DFT results

[r2SCAN meta-GGA] rock-salt ZrN, +2.4% biaxial strain in the (001) plane: phonon-limited resistivity at 300 K = 18.3 μΩ cm; vs expt.: unstrained ZrN (cubic (A1), Fm-3m): resistivity = 13.6 μΩ cm
[r2SCAN+U] Cs3NiO6 (No. 2): density = 4.02 g/cm³, energy above competing phases = 14 meV/atom